Simulation summary

Q: What does HSE06 give for LuBiGeWO8 (I-4, no. 82)?
A: The unit cell volume (Z = 2) is 293.0 Å³.

Task: estimate the AM05 result for Na2TlPO4 (I-42m, no. 121).
Answer: unit cell volume (16 atoms) 236.5 Å³ and volume per atom 14.78 Å³

Q: What does vdW-DF-cx give for Ni5AgSn2 (Amm2)?
A: The unit cell volume is 216.1 Å³ and the number of atoms in the cell is 16.

Task: estimate the PBE result for MnP-type PdGe (Pnma).
Answer: unit cell volume 132.7 Å³, number of formula units Z 4 and volume per atom 16.59 Å³